First-principles data

Compound; Symmetry; Method; Result
orthorhombic Ti5Cu; Cmmm; optB88-vdW; "volume of the conventional unit cell 194.9 Å³; number of atoms in the cell 12"
monoclinic Al2RuO5; C2/c; r²SCAN+U; "volume of the conventional unit cell 305.0 Å³; number of formula units Z 4"
cubic Mn3FeIr12; Im-3m; MACE-MPA-0 (machine-learned potential); "volume of the conventional unit cell (32 atoms) 451.5 Å³; volume per atom 14.11 Å³"
Cs2BaSrF6; P21/c; r2SCAN; volume of the conventional unit cell (20 atoms) 460.6 Å³
hexagonal KCuS; P6_3/mmc; WC; volume of the conventional unit cell (6 atoms) 126.7 Å³
Ba2AgZn4Ge3; P-4m2; r2SCAN; "volume of the conventional unit cell (Z = 1) 218.0 Å³; volume per atom 21.80 Å³"
monoclinic Zn6PtO8; C2/m; HSE06; "volume of the conventional unit cell (Z = 2) 360.3 Å³; volume per atom 12.01 Å³"
monoclinic ZrTi2SnSe8; P2; r²SCAN+D3(BJ); "volume of the conventional unit cell 288.8 Å³; number of atoms in the cell 12"
orthorhombic Hf2ScMn3Ge3; Amm2; PET-OMat-S (machine-learned potential); volume of the conventional unit cell (18 atoms) 289.7 Å³
cubic ScRuNiGa; F-43m; HSE06; "volume of the conventional unit cell 225.5 Å³; number of atoms in the cell 16; volume per atom 14.10 Å³"
monoclinic LaLu3O6; P2_1/m; r2SCAN; volume of the conventional unit cell (Z = 2) 278.4 Å³
Ba2Cu3Si; P6/mmm; r2SCAN; "volume of the conventional unit cell 300.7 Å³; number of formula units Z 2"
rhombohedral Sc7RhCl12; R-3; r2SCAN; "volume of the conventional unit cell (hexagonal axes) 1418 Å³; number of formula units Z 3"
hexagonal PtAu; P-6m2; EAM (force field); volume of the conventional unit cell (2 atoms) 32.18 Å³
Cu2ZrSe2Te; Imm2; PET-MAD-S 1.6 (machine-learned potential); "volume of the conventional unit cell 295.9 Å³; number of atoms in the cell 12"
SnGe5N8; I-4; PBEsol; "volume of the conventional unit cell 332.6 Å³; number of formula units Z 2"